DFT results

[r²SCAN+rVV10 with HSE06 band edges] Au(100) contact to FeAs2(101), fit 2 (remark: this method failed a lab check: a barrier's change between two metals on one substrate): Schottky barrier to the conduction band = 0.868 eV, Schottky barrier to the valence band = 0.456 eV
[r²SCAN+rVV10 with HSE06 band edges] Pm-3m Pd3Sn(100) on C2/m Al2O3(100) (remark: this method failed a lab check: a barrier's change between two metals on one substrate): Schottky barrier to the conduction band = 2.56 eV, Schottky barrier to the valence band = 4.08 eV